Computed values

Within r2SCAN meta-GGA, Sc₁₂RuIn₃ in P4/mmm is found to have a density ρ of 4.57 g cm⁻³. Within r2SCAN+rVV10, Ta₂O₅-TeO₂ glass (molar ratio 44.9:55.1) (remark: a learned potential made the glass) is found to have a density ρ of 6.670 g cm⁻³, an E-modulus of 77.1 GPa, an average cation CN of 5.03, an average bond length of 1.956 Å and a formation energy of -2.36 eV per atom. UIrSi3 in I4mm was studied in r2SCAN meta-GGA, where its density ρ equals 9.96 g cm⁻³. InGa₂AlO₆ in P2₁/m was studied in r2SCAN meta-GGA, where its density ρ equals 5.67 g cm⁻³, its decomposition energy (negative if stable) equals 28 meV/atom and its cohesive energy equals 5.18 eV per atom. Se₅₃Ge₃₁Te₁₆ glass was studied in r2SCAN+rVV10 (remark: a learned potential made the glass), where its density ρ equals 4.51 g cm⁻³. HgTi3N2 in P63/mmc was studied in DFT (PBEsol), where its density ρ equals 8.35 g cm⁻³, its decomposition energy (negative if stable) equals 14 meV/atom and its density of states at the Fermi level equals 0.28 per eV per atom. MnPtAl in P6₃/mmc was studied in r2SCAN meta-GGA, where its density ρ equals 10.30 g cm⁻³, its decomposition energy (negative if stable) equals -14 meV/atom, its cohesive energy equals 5.00 eV per atom and its density of states at the Fermi level equals 0.31 per eV per atom. Within r2SCAN meta-GGA, LaNi₃Ag₂ in Cmmm is found to have a density ρ of 8.781 g cm⁻³, an average nearest-neighbor distance of 2.569 Å, a cell parameter a of 5.403 Å, a lattice constant b of 8.949 Å, a length of lattice vector c of 4.151 Å and a ⟨d⟩ from the Ag site to its 8 NNs of 2.667 Å. Ti2Rh3Zn in P-3m1 was studied in r2SCAN meta-GGA (remark: elastically unstable), where its density ρ equals 9.17 g cm⁻³. Within r2SCAN meta-GGA, HfCo₄B₄ in P4₂/n is found to have a density ρ of 9.26 g cm⁻³. Within r2SCAN meta-GGA, ZrGe₂O₆ in P4₂/mnm is found to have a density ρ of 5.85 g cm⁻³, a decomposition energy (negative if stable) of 124 meV/atom and a cohesive energy of 5.74 eV per atom. Nb₂Al₂C in P3̄m1 was studied in r2SCAN meta-GGA, where its density ρ equals 5.53 g cm⁻³, its decomposition energy (negative if stable) equals 204 meV/atom, its cohesive energy equals 5.91 eV per atom and its density of states at the Fermi level equals 0.66 per eV per atom. cryolite-type sodium hexafluorochromate(III) was studied in r2SCAN+U, where its density ρ equals 3.21 g cm⁻³ and its decomposition energy (negative if stable) equals -40 meV/atom. Ba₄Mg in I4/mmm was studied in r2SCAN meta-GGA, where its density ρ equals 3.30 g cm⁻³. Within HSE06 hybrid DFT, BaNiZnF₆ in P312 is found to have a density ρ of 4.468 g cm⁻³, an average nearest-neighbor distance of 2.086 Å, a cell parameter a of 5.378 Å, a length of lattice vector c of 5.569 Å and a ⟨d⟩ from the Ni site to its 6 NNs of 2.016 Å. half-Heusler YAuSn was studied in r2SCAN meta-GGA, where its density ρ equals 8.95 g cm⁻³, its decomposition energy (negative if stable) equals -176 meV/atom and its cohesive energy equals 4.56 eV per atom. glassy Ti₃₂Zr₂₆W₂₄B₁₈ was studied in r2SCAN meta-GGA (remark: a learned potential made the glass), where its density ρ equals 8.55 g cm⁻³. LiCaP in P6̄m2 was studied in r2SCAN meta-GGA, where its density ρ equals 2.17 g cm⁻³, its decomposition energy (negative if stable) equals 159 meV/atom and its cohesive energy equals 3.39 eV per atom. Sn5SSe3Te in I4mm was studied in r2SCAN meta-GGA, where its density ρ equals 5.796 g cm⁻³, its average nearest-neighbor distance equals 2.816 Å, its cell parameter a equals 4.290 Å, its length of lattice vector c equals 30.83 Å and its ⟨d⟩ from the Sn site to its 6 NNs equals 3.060 Å. Within r2SCAN meta-GGA, La₃BiO₆ in Ia3̄ is found to have a density ρ of 6.62 g cm⁻³, a decomposition energy (negative if stable) of 51 meV/atom and a cohesive energy of 6.17 eV per atom. amorphous Hf59Al41 oxynitride with 24% N was studied in r2SCAN+rVV10 (remark: a learned potential made the glass), where its density ρ equals 7.582 g cm⁻³, its E-modulus equals 161.096 GPa, its average cation CN equals 5.432, its average bond length equals 2.026 Å and its formation energy equals -3.007 eV per atom. Within DFT (PBEsol), W₂CoPtNi₂ in P4mm is found to have a density ρ of 15.88 g cm⁻³, an average nearest-neighbor distance of 2.602 Å, a cell parameter a of 2.656 Å, a length of lattice vector c of 10.95 Å and a ⟨d⟩ from the W site to its 12 NNs of 2.628 Å. HfO₂-Al₂O₃-Y₂O₃ glass (molar ratio 74.2:22:3.8) was studied in r2SCAN+rVV10 (remark: a learned potential made the glass), where its density ρ equals 7.333 g cm⁻³, its E-modulus equals 157.054 GPa, its average cation CN equals 5.794, its average bond length equals 2.038 Å and its formation energy equals -3.575 eV per atom. Co4P4Se3S in R3 was studied in r2SCAN meta-GGA, where its density ρ equals 6.133 g cm⁻³, its average nearest-neighbor distance equals 2.249 Å, its cell parameter a equals 7.828 Å, its length of lattice vector c equals 9.622 Å, its mean separation ⟨d⟩ between selenium and its 4 closest neighbors equals 2.347 Å and its mean separation ⟨d⟩ between sulfur and its 4 closest neighbors equals 2.296 Å.